| crystal | space group | system | functional | result |
|---|---|---|---|---|
| PtTl2F6 | P-3m1 | +1.5% uniaxial strain along [1-100] | PET-OMat-S (machine-learned potential) | mean atomic volume 17.8 Å³ per atom |
| NaTaS2 | P63/mmc | (0001) surface | r2SCAN meta-GGA | surface energy per unit area 0.75 J/m2 |
| CsBe2UCl8 | R-3 | - | r2SCAN+U | theoretical lowest direct bandgap 2.67 eV; theoretical SOC-corrected band gap 2.46 eV |
| cubic YPt3(100)/hexagonal Ru(10-10) interface | - | - | r2SCAN+rVV10 | work of separation (WoS) 4.48 J/m2; shortest nearest-neighbor distance across the interface 2.47 angstrom; ΔΦ (YPt3 relative to Ru) 0.505 eV |
| Ni7Pd2Fe2Mn | Pmm2, no. 25 | - | rMS-RPBEl | D(E) averaged from about 0.4 eV below to about 0.4 eV above EF 0.621 states/eV per atom; spin polarization near the Fermi level -47.87 %; maximum local spin moment 3.629 μ_B |
| Zn5Ca2Si | Cmcm, no. 63 | - | r2SCAN meta-GGA | ωp 3.73 eV; r.m.s. Fermi speed 4.46 ×10⁵ m/s; ρ·λ 16.9 ×10⁻¹⁶ Ω m²; ħω_p,min 3.12 eV; maximum plasma energy ħω_p 4.27 eV; electrical resistivity times electron mean free path (ρ·λ) for transport along the best axis 14.1 ×10⁻¹⁶ Ω m² |
| Mn2LaSbAs | Cmcm, no. 63 | - | GGA-PBEsol | E_f -0.49 eV atom⁻¹ |
| IrCu4O4 | Fmmm, no. 69 | - | r2SCAN meta-GGA | largest atom-resolved magnetic moment 0.57 μ_B; μ0M 0.00 T; magnitude of the spin polarization at the Fermi level 0.00 % |